Computed values

Q: What does PBEsol+DMFT give for MoWY₂ (P4mm, No. 99)?
A: The maximum dynamically screened moment of a d shell in the paramagnetic state is 0.108 μ_B, the largest instantaneous d-electron local moment is 1.746 μ_B and the m*/m_band is 1.024.

Q: What does r2SCAN give for Pt3Au (R-3m)?
A: The mean imaginary part of the interband dielectric function from 800 to 2500 nm is 53.

Q: What does GFN1-xTB (tight binding) give for GeSi₁₀C (P3m1, No. 156) (-3% biaxial strain in the (0001) plane, other dimensions held)?
A: The min. optical phonon freq. at Γ (imag. as negative) is 51.89 cm^-1.

Task: estimate the PBEsol result for Ca3ZnO4 (Pm).
Answer: shear modulus (VRH average) 30.84 GPa, Young's modulus (Voigt–Reuss–Hill average) 83.36 GPa, ν (Hill average) 0.351, longitudinal wave speed c_L in a polycrystal 6.230 km/s and transverse wave speed c_T in a polycrystalline solid 2.983 km/s

Task: estimate the r2SCAN result for GaSc₄SiN₂ (P6̄m2, No. 187).
Answer: width of the hyperbolic region 0.16 eV and mean imaginary part of the interband dielectric function from 800 to 2500 nm 26

Q: What does PBEsol with spin–orbit coupling give for Mo₃W (Fm3̄m, No. 225)?
A: The electrical resistivity at 300 K is 7.3 μΩ-cm.

Task: estimate the r2SCAN result for ScBiCa₂O₆ (P2₁/c, No. 14).
Answer: bulk modulus 146 GPa

Task: estimate the HSE06 result for a statistically disordered mixed crystal of Lu₁.₇₉₂In₀.₂₀₈O₃ (Ia3̄, No. 206).
Answer: computed band gap bowing parameter 2.73 eV

Q: What does r2SCAN+rVV10 give for Mg3Si4O10(O2) (Cc)?
A: The pressure derivative of the band gap is -5.7 meV/GPa, the computed volume deformation potential of the band gap a_V is 0.27 eV, the computed V(∂E_g^dir/∂V) is 0.27 eV and the hydrostatic bulk modulus is 46.6 GPa.

Task: estimate the r2SCAN result for RhEuF₆ (P1̄, No. 2).
Answer: ΔE_f -2.85 eV/atom

Q: What does r2SCAN give for Ir₅W₄Ta (P4/mmm, No. 123)?
A: The real part of the dielectric function at 633 nm is 9.8 and the imaginary permittivity ε″ at 633 nm is 28.

Task: estimate the r2SCAN result for VTi₄N₅ (C2/m, No. 12).
Answer: zz component of the V electric-field-gradient tensor in its principal axis system 0.34 ×10²¹ V/m², EFG asymmetry parameter η at the V site 0.74, magnitude of the V quadrupole coupling constant 0.423 MHz and frequency of the uppermost V NQR line 0.085 MHz

Q: What does r2SCAN+rVV10 give for the bcc Na(110)/TiSi₂(010) (Cmcm) interface?
A: The shortest interatomic distance across the interface is 3.03 Å and the junction contact potential is -2.40 eV.

Q: What does r2SCAN give for Sn₂CuZr (P4/nmm, No. 129)?
A: The C_abs/V of a small sphere in water (400–700 nm) is 11 μm²/μm³ and the C_abs/V of a small sphere in water (700–1350 nm) is 5.0 μm²/μm³.

Q: What does r2SCAN+rVV10 give for Ac₂NdK₃Te₆ (C2/m, No. 12)?
A: The ΔE_f is -1.73 eV/atom.

Task: estimate the r2SCAN result for Zr₃Sc₂Si₄ (P2₁/c, No. 14).
Answer: 3d-projected local density of states at the Fermi level per eV per scandium atom 0.80, 4d-projected local density of states at the Fermi level per eV per zirconium atom 0.95 and 3p-projected local density of states at the Fermi level per eV per silicon atom 0.12

Task: estimate the r2SCAN with spin–orbit coupling result for electron carriers in AlZnAgF₆ (P3̄1c, No. 163).
Answer: thermoelectric power at 600 K and a carrier density of 1e+18 cm⁻³ -502 μV/K, thermoelectric power at 600 K and a carrier density of 1e+19 cm⁻³ -306 μV/K and thermoelectric power at 600 K and a carrier density of 1e+20 cm⁻³ -133 μV/K

Task: estimate the r2SCAN+rVV10 result for ZrInSe₂ (C2/m, No. 12).
Answer: CIELAB lightness L* 70, a* -4, CIELAB yellow-blue coordinate b* 5 and CIELAB chroma C* 6

Task: estimate the r2SCAN result for Ga₂AgY₃ (P3̄m1, No. 164).
Answer: CIELAB lightness L* 78, a* 1, CIELAB yellow-blue coordinate b* -1 and CIELAB chroma C* 1

Task: estimate the r2SCAN shifted to the HSE06 gap result for CsSbTeO₆ (P312, No. 149).
Answer: direct absorption onset at α = 1 μm⁻¹ 5.14 eV, computed E_onset − E_g 0.64 eV, direct absorption onset at α = 10 μm⁻¹ 5.46 eV, direct-transition absorption coefficient α(589 nm) 0.00 per μm and maximum theoretical PV efficiency for a 0.5-micrometer-thick absorber (direct absorption only) 0.0 %

Q: What does r2SCAN+rVV10 give for Ba6Sb2PCl3 (C2/m)?
A: The zz component of the Sb electric-field-gradient tensor in its principal axis system is 6.48 ×10²¹ V/m², the EFG asymmetry parameter η at the Sb site is 0.03, the magnitude of the Sb quadrupole coupling constant is 85.1 MHz, the frequency of the uppermost Sb NQR line is 25.5 MHz, the zz component of the P electric-field-gradient tensor in its principal axis system is 1.39 ×10²¹ V/m² and the EFG asymmetry parameter η at the P site is 0.16.

Task: estimate the r2SCAN result for RuMoB₄ (Pmma, No. 51).
Answer: shear modulus μ 247 GPa and Young's modulus 584 GPa

Task: estimate the HSE06 result for SnSrTl₂Cl₆ (R3, No. 146).
Answer: computed lowest direct bandgap 4.00 eV, computed band-gap energy (incl. SOC) 3.86 eV and computed smallest direct gap including spin–orbit coupling (SOC) 3.86 eV

Q: What does r2SCAN give for AuPtPd (C2/m, No. 12)?
A: The CIELAB lightness L* is 86, the a* is 1, the CIELAB yellow-blue coordinate b* is 5 and the CIELAB chroma C* is 5.